## V8Cr2Ir (C2/m)
DFT-r2SCAN results
energy above the ground-state hull: 20 meV/atom
atomisation energy per atom: 4.89 eV/atom
density of states at the Fermi level: 0.85 per eV per atom
Sommerfeld parameter γ from the bare DOS at E_F: 22.0 mJ/(mol K²)
mass density: 8.26 g/cm3
formation energy with SOC: -0.209 eV/atom

## Mg3NbCo8 (P3m1)
DFT-r2SCAN results
energy above the ground-state hull: 15 meV/atom
atomisation energy per atom: 4.12 eV/atom
density of states at the Fermi level: 0.88 per eV per atom
Sommerfeld parameter γ from the bare DOS at E_F: 24.8 mJ/(mol K²)
mass density: 6.77 g/cm3

## CoRhPd (I4mm)
DFT-r2SCAN results
energy above the ground-state hull: 37 meV/atom
atomisation energy per atom: 4.74 eV/atom
density of states at the Fermi level: 0.63 per eV per atom
Sommerfeld parameter γ from the bare DOS at E_F: 4.44 mJ/(mol K²)
mass density: 11.03 g/cm3

## Mg2Ga2Se4S (P-3m1)
r2SCAN+rVV10 results
heat capacity C_v at 50 K: 62.1 J/(mol K)
heat capacity C_v at 100 K: 134.1 J/(mol K)
heat capacity C_v at 200 K: 192.6 J/(mol K)
heat capacity C_v at 298 K: 208.8 J/(mol K)
heat capacity C_v at 600 K: 220.5 J/(mol K)
heat capacity C_v at 1000 K: 223.2 J/(mol K)

## La5Sn3 (P6_3/mcm)
DFT-r2SCAN results
electronic part of the specific heat: 4.0 J/(mol K)

## V3W3Sb2 (R32)
PBEsol+DMFT results
Sommerfeld parameter γ: 15.624 mJ/(mol K²)

## Ba2VO(PO4)2 (C2/c)
r2SCAN+U results
vibrational entropy at 50 K: 31 J/(mol K)
vibrational entropy at 100 K: 91 J/(mol K)
vibrational entropy at 200 K: 200 J/(mol K)
vibrational entropy at 298 K: 287 J/(mol K)
vibrational entropy at 600 K: 480 J/(mol K)
vibrational entropy at 1000 K: 644 J/(mol K)

## amorphous Hf88Ba12 oxynitride with 41% N
r2SCAN+rVV10 results
remark: a learned potential made the glass
vibrational entropy at 300 K: 2.66 k_B per atom
zero-point vibrational energy (ZPVE): 64.8 meV/atom

## doubly substituted Cu6Sn5 (Cu → Co at 4 of 12 Cu sites, Sn → Al at 1 of 10 Sn sites)
DFT-r2SCAN results
volumetric change from elements to compound: -7.87 %
formation enthalpy: -0.0516 eV/atom
decomposition energy (compound minus competing phases): 0.036 eV/atom

## Ca2TiNbO6 (P21/m)
DFT-r2SCAN results
energy above the ground-state hull: 18 meV/atom
atomisation energy per atom: 6.50 eV/atom
density of states at the Fermi level: 0.27 per eV per atom
Sommerfeld parameter γ from the bare DOS at E_F: 6.3 mJ/(mol K²)
mass density: 4.49 g/cm3

## Sr2BiI (R-3m)
DFT-r2SCAN results
wavenumber of the lowest-lying optical phonon at the Brillouin zone centre (negative if imaginary): 46.44 cm^-1
direction-averaged CLTE at 300 K: 24.23 ppm/°C
α_⊥c(300 K): 20.06 ppm/°C
c-axis coefficient of thermal expansion (CTE) at 300 K: 32.56 ppm/°C
mode-averaged Grüneisen parameter at T = 300 K: 1.635
Cp (300 K): 101.88 J/(mol K)

## Pd2PtBi4 (C2/m)
r2SCAN+rVV10 results
energy above the ground-state hull: 46 meV/atom
atomisation energy per atom: 3.85 eV/atom
density of states at the Fermi level: 0.42 per eV per atom
Sommerfeld parameter γ from the bare DOS at E_F: 6.86 mJ/(mol K²)
mass density: 12.19 g/cm3
formation energy with SOC: -0.177 eV/atom